{"compound": "Ta₂NbAsP₂", "space_group": "Amm2", "system": "under uniaxial strain of -3% in the [001] direction", "method": "hybrid DFT (HSE06)", "remark": "without LO-TO splitting", "highest optical phonon frequency at Γ [cm^-1]": 391}